Calculated properties

With r2SCAN, we obtain for TaSi (Cmcm) a volume of the conventional unit cell of 121.0 Å³ and a number of formula units Z of 4.